First-principles data

Pd4Te3SeI8 [Cm] by rev-vdW-DF2 → cell volume V (Z = 2) 964.8 Å³
PtSnSe4 [P2/m] by optB88-vdW → cell volume V (Z = 1) 147.9 Å³, volume per atom 24.66 Å³
ZnHgCdS3 [P3m1] by PET-OMat-S+D3(BJ) (machine-learned potential) → cell volume V 281.1 Å³, number of atoms in the cell 12
Rb2KFeF6 [Fm-3m] by DFT (r2SCAN) → cell volume V (40 atoms) 696.8 Å³
Sr2Cs3I2Cl5 [I4/mmm] by r2SCAN+rVV10 → cell volume V 953.5 Å³, number of atoms in the cell 24
KBa23Bi15O64S [R3m] by DFT (r2SCAN) → cell volume V (hexagonal axes, Z = 3) 5735 Å³
GaBi (gallium bismuthide) [Fm-3m] by hybrid DFT (HSE06) → cell volume V (Z = 4) 208.1 Å³
InLi2CaS4 [I-42m] by r2SCAN+D3(BJ) → cell volume V (16 atoms) 327.8 Å³